DFT-r2SCAN predicts that Ni3Ce2Si5 in #72 has a partial DOS of Ce 5d states at EF per eV and Ce atom of 0.28, a partial DOS of Ce 4f states at EF per eV and Ce atom of 1.99, a partial DOS of Ni 3d states at EF per eV and Ni atom of 0.28 and a partial DOS of Si 3p states at EF per eV and Si atom of 0.13.

DFT-r2SCAN predicts that BaAgIn4 in Cmcm has a partial DOS of Ba 5d states at EF per eV and Ba atom of 0.35, a partial DOS of Ag 4d states at EF per eV and Ag atom of 0.048, a partial DOS of In 5s states at EF per eV and In atom of 0.081 and a partial DOS of In 5p states at EF per eV and In atom of 0.27.

DFT-r2SCAN gives AlNb4Ta5 in #12 a partial DOS of Ta 5d states at EF per eV and Ta atom of 0.90, a partial DOS of Nb 4d states at EF per eV and Nb atom of 0.89 and a partial DOS of Al 3p states at EF per eV and Al atom of 0.27.

DFT-r2SCAN predicts that Ti4HfN6 in #63 has a partial DOS of Hf 5d states at EF per eV and Hf atom of 0.13, a partial DOS of Ti 3d states at EF per eV and Ti atom of 0.71 and a partial DOS of N 2p states at EF per eV and N atom of 0.10.

DFT-r2SCAN predicts that Ni16MgSr2 in #160 has a partial DOS of Sr 4d states at EF per eV and Sr atom of 0.18 and a partial DOS of Ni 3d states at EF per eV and Ni atom of 1.03.

DFT-r2SCAN predicts that Fe2C in #58 has a partial DOS of Fe 3d states at EF per eV and Fe atom of 0.71 and a partial DOS of C 2p states at EF per eV and C atom of 0.084.

r2SCAN+rVV10 predicts that Sc2Sr2Sb2S in #139 has a partial DOS of Sr 4d states at EF per eV and Sr atom of 0.73, a partial DOS of Sc 3d states at EF per eV and Sc atom of 1.44, a partial DOS of Sb 5s states at EF per eV and Sb atom of 0.008, a partial DOS of Sb 5p states at EF per eV and Sb atom of 0.091 and a partial DOS of S 3p states at EF per eV and S atom of 0.060.

DFT-r2SCAN gives Pt4NiCa2Sb3 in #115 a partial DOS of Ca 3d states at EF per eV and Ca atom of 0.29, a partial DOS of Ni 3d states at EF per eV and Ni atom of 0.98, a partial DOS of Pt 5d states at EF per eV and Pt atom of 0.33, a partial DOS of Sb 5s states at EF per eV and Sb atom of 0.036 and a partial DOS of Sb 5p states at EF per eV and Sb atom of 0.40.

DFT-r2SCAN predicts that IrRh5Ti2 in #55 has a partial DOS of Ti 3d states at EF per eV and Ti atom of 0.65, a partial DOS of Rh 4d states at EF per eV and Rh atom of 0.60 and a partial DOS of Ir 5d states at EF per eV and Ir atom of 0.65.

DFT-r2SCAN predicts that AlPt2Pd3 in #65 has a partial DOS of Pd 4d states at EF per eV and Pd atom of 0.70, a partial DOS of Pt 5d states at EF per eV and Pt atom of 0.80 and a partial DOS of Al 3p states at EF per eV and Al atom of 0.15.

DFT-r2SCAN predicts that MnFe2 in Cmcm has a partial DOS of Mn 3d states at EF per eV and Mn atom of 0.37 and a partial DOS of Fe 3d states at EF per eV and Fe atom of 0.56.

r2SCAN+rVV10 gives Bi2AuAgBa2 in #187 a partial DOS of Ba 5d states at EF per eV and Ba atom of 0.014, a partial DOS of Ag 4d states at EF per eV and Ag atom of 0.006, a partial DOS of Au 5d states at EF per eV and Au atom of 0.015, a partial DOS of Bi 6s states at EF per eV and Bi atom of 0.003 and a partial DOS of Bi 6p states at EF per eV and Bi atom of 0.052.

DFT-r2SCAN predicts that ZnAl2 in P-3m1 has a partial DOS of Zn 3d states at EF per eV and Zn atom of 0.014 and a partial DOS of Al 3p states at EF per eV and Al atom of 0.25.

DFT-r2SCAN gives In5IrPr in #123 a partial DOS of Pr 5d states at EF per eV and Pr atom of 0.37, a partial DOS of Ir 5d states at EF per eV and Ir atom of 0.30, a partial DOS of In 5s states at EF per eV and In atom of 0.045 and a partial DOS of In 5p states at EF per eV and In atom of 0.19.

DFT-r2SCAN predicts that Ga3Rh4Nb in #51 has a partial DOS of Nb 4d states at EF per eV and Nb atom of 0.83, a partial DOS of Rh 4d states at EF per eV and Rh atom of 0.62, a partial DOS of Ga 4s states at EF per eV and Ga atom of 0.017 and a partial DOS of Ga 4p states at EF per eV and Ga atom of 0.22.

DFT-r2SCAN gives Al2BaGe2 in #139 a partial DOS of Ba 5d states at EF per eV and Ba atom of 0.14, a partial DOS of Al 3p states at EF per eV and Al atom of 0.036, a partial DOS of Ge 4s states at EF per eV and Ge atom of 0.010 and a partial DOS of Ge 4p states at EF per eV and Ge atom of 0.29.

DFT-r2SCAN predicts that Rh5RuNi2 in #139 has a partial DOS of Ni 3d states at EF per eV and Ni atom of 0.63, a partial DOS of Ru 4d states at EF per eV and Ru atom of 1.07 and a partial DOS of Rh 4d states at EF per eV and Rh atom of 0.80.

DFT-r2SCAN gives AuNi4Yb in #216 a partial DOS of Yb 5d states at EF per eV and Yb atom of 0.48, a partial DOS of Yb 4f states at EF per eV and Yb atom of 4.00, a partial DOS of Ni 3d states at EF per eV and Ni atom of 1.07 and a partial DOS of Au 5d states at EF per eV and Au atom of 0.10.

DFT-r2SCAN gives PdNiGe in #129 a partial DOS of Ni 3d states at EF per eV and Ni atom of 0.19, a partial DOS of Pd 4d states at EF per eV and Pd atom of 0.065, a partial DOS of Ge 4s states at EF per eV and Ge atom of 0.030 and a partial DOS of Ge 4p states at EF per eV and Ge atom of 0.15.

DFT-r2SCAN gives PdHf4C2 in #63 a partial DOS of Hf 5d states at EF per eV and Hf atom of 0.54, a partial DOS of Pd 4d states at EF per eV and Pd atom of 0.21 and a partial DOS of C 2p states at EF per eV and C atom of 0.098.

DFT-r2SCAN gives Mg5La4 in #139 a partial DOS of La 5d states at EF per eV and La atom of 1.01 and a partial DOS of La 4f states at EF per eV and La atom of 0.098.

DFT-r2SCAN gives Ba2Ag3In6 in P-62m a partial DOS of Ba 5d states at EF per eV and Ba atom of 0.43, a partial DOS of Ag 4d states at EF per eV and Ag atom of 0.044, a partial DOS of In 5s states at EF per eV and In atom of 0.052 and a partial DOS of In 5p states at EF per eV and In atom of 0.46.

DFT-r2SCAN gives Pd4MoV in #47 a partial DOS of V 3d states at EF per eV and V atom of 0.97, a partial DOS of Mo 4d states at EF per eV and Mo atom of 1.14 and a partial DOS of Pd 4d states at EF per eV and Pd atom of 0.31.

DFT-r2SCAN gives ordered InSn0.5Si0.5P2 in #42 a partial DOS of In 5s states at EF per eV and In atom of 0.035, a partial DOS of In 5p states at EF per eV and In atom of 0.020, a partial DOS of Sn 5s states at EF per eV and Sn atom of 0.064, a partial DOS of Sn 5p states at EF per eV and Sn atom of 0.059, a partial DOS of Si 3p states at EF per eV and Si atom of 0.019 and a partial DOS of P 3p states at EF per eV and P atom of 0.043.